Ge(Bi) in Bi2GeO5 (space group Cmc21) (growth conditions giving the lowest defect formation energy) was studied in r2SCAN with HSE06 band edges, where its formation energy at the VBM for charge state +3 equals -1.46 eV, its formation energy at the VBM for charge state 0 equals 2.79 eV and its formation energy at the VBM for charge state -1 equals 4.78 eV. Cu2RhMgSc4 (space group R-3m) was studied in r2SCAN, where its lightness in the CIE L*a*b* color space equals 75, its a* equals 1, its b* coordinate in CIELAB colour space equals 6 and its chroma (C*ab) equals 7. Sn3GaPt4Ba2 (space group P-4m2) was studied in r2SCAN, where its Fermi-level DOS projected onto Ba 5d orbitals (per eV per Ba atom) equals 0.62, its Fermi-level DOS projected onto Pt 5d orbitals (per eV per Pt atom) equals 0.32, its Fermi-level DOS projected onto Ga 4s orbitals (per eV per Ga atom) equals 0.047, its Fermi-level DOS projected onto Ga 4p orbitals (per eV per Ga atom) equals 0.74, its Fermi-level DOS projected onto Sn 5s orbitals (per eV per Sn atom) equals 0.059 and its Fermi-level DOS projected onto Sn 5p orbitals (per eV per Sn atom) equals 0.64. Within r2SCAN+rVV10, Tl3SBr (space group C2/m) is found to have an energy above the convex hull of 59 meV per atom, a cohesive energy of 2.90 eV per atom, a calculated density of 7.68 g/cm^3 and a formation energy with SOC of -0.505 eV per atom. Within HSE03, Co2NiSi2 (space group P3m1) is found to have a softest optical mode frequency at q = 0 (negative if unstable) of 108.7 1/cm. MgRhGa (space group P-6m2) was studied in r2SCAN, where its EFG tensor eigenvalue Vzz for Ga equals 13.8 ×10²¹ V/m², its asymmetry parameter of the electric field gradient at Ga equals 0.00, its Ga NQCC (absolute value) equals 56.9 MHz and its highest Ga NQR frequency equals 28.5 MHz. Within r2SCAN, ThNiGe (space group P4/nmm) is found to have a calculated band-gap energy of 0.00 eV. Within HSE06, the 4f7/2 core orbital of tantalum in hexagonal perovskite Ta4Ba5O15 is found to have a BE relative to the VBM of 22.57 eV. Al(Zn) in Mo2ZnO7 (space group P21) was studied in r2SCAN with HSE06 band edges (remark: further charges may be stable), where its emission FWHM at room temperature for hole capture in charge state 0 equals 0.67 eV. The (001) surface of Pt5GaAs (space group P4/mmm) was studied in r2SCAN (remark: on (001), with the saddle 0.38 eV below the gas), where its r2SCAN H2S(g) dissociative chemisorption barrier equals 0.00 eV. Within r2SCAN, PtY5S4 (space group I4/mmm) is found to have a Fermi-level DOS projected onto Y 4d orbitals (per eV per Y atom) of 0.72, a Fermi-level DOS projected onto Pt 5d orbitals (per eV per Pt atom) of 0.13 and a Fermi-level DOS projected onto S 3p orbitals (per eV per S atom) of 0.070. Na2BrI (space group P4/mmm) (P2/m order with 67% unlike pairs) was studied in HSE12 (remark: doubtful: it includes the strain energy of another functional's geometry), where its energy relative to the R-3m ordering equals 10.79 meV per atom. A free-standing 2D crystal of YTeCl (lattice parameters set to BiTeCl values) was studied in r2SCAN, where its average nearest-neighbor distance ⟨dNN⟩ equals 2.919 Å, its separation of the outermost nuclei along the surface normal equals 3.147 Å and its mean distance d_avg of the 6 nearest atoms from the Y site equals 2.931 Å. C18H10N4O4Zn (space group P-1) was studied in HSE06, where its calculated min. direct gap equals 3.79 eV and its calculated band-gap energy (incl. SOC) equals 3.67 eV. Within HSE06, cinnabar-type HgSe is found to have a calculated band-gap energy of 1.42 eV. Experiment gives HgSe (F-43m) a band gap of 0.0 eV (zero-gap material). Within r2SCAN+rVV10 with HSE06 band edges, V(Cu) in NbCu2AgSe4 (space group P-42m) is found to have an acceptor level (0/-1) above Ev of 0.17 eV and an acceptor level (0/-1) below Ec of 1.85 eV. Sr3Ga2P4 (space group C2/c) was studied in r2SCAN, where its electron density-of-states effective mass equals 0.87 m₀, its conduction band effective density of states Nc at room temperature equals 2e+19 cm⁻³, its CB1–CB2 separation equals 0.05 eV, its effective mass of holes equals 0.45 m₀, its DOS effective mass m*_DOS (holes) equals 0.51 m₀ and its Nv at room temperature equals 9.3e+18 cm⁻³. Within r2SCAN, Na2CeCrSe4 (space group P2/m) is found to have a Se 4p-band center vs. EF (occupied states) of -2.89 eV. Within r2SCAN+rVV10, Sr8AsP3Br4 (space group R-3m) is found to have an energy above the convex hull of 1 meV per atom, a cohesive energy of 4.03 eV per atom and a calculated density of 3.90 g/cm^3. Within r2SCAN, La5Si2 (space group C2/c) is found to have a Fermi-level DOS projected onto La 5d orbitals (per eV per La atom) of 0.98, a Fermi-level DOS projected onto La 4f orbitals (per eV per La atom) of 0.092 and a Fermi-level DOS projected onto Si 3p orbitals (per eV per Si atom) of 0.27. Within r2SCAN, ZnPd2Y4 (space group R-3m) (remark: metallic, and in good metals electrons carry most of the heat) is found to have a Pugh ratio (K/G) of 2.88, a longitudinal wave velocity of 4.07 km s⁻¹, a speed of sound (transverse waves) of 1.99 km s⁻¹, a mean sound speed of 2.23 km s⁻¹, a θ_Debye of 229 K and a κph,min of 0.53 W/(m K). Within r2SCAN+U, Pu2ZnF8 (space group C2/m) is found to have an atomic volume of 14.7 Å^3/atom. Within PBEsol, Cs4Na2Li2TeSe3 (space group Fmm2) (at 3 GPa) is found to have a softest optical mode frequency at q = 0 (negative if unstable) of 49.50 1/cm. Y(i) in Y2BaO4 (space group Pnma) was studied in HSE06 (remark: further charges may be stable), where its E_ZPL (hole capture, initial charge +2) equals 4.43 eV, its relaxation energy for hole capture in charge state +2 equals 0.86 eV, its average vibrational quantum for hole capture by a center of charge +2 equals 52 meV, its S (Huang–Rhys, lower bound) for h⁺ capture at q = +2 equals 16.6, its classical barrier ΔEb for non-radiative hole capture in the +2 charge state equals 3.68 eV and its emission peak energy for radiative hole capture in charge state +2 equals 3.56 eV.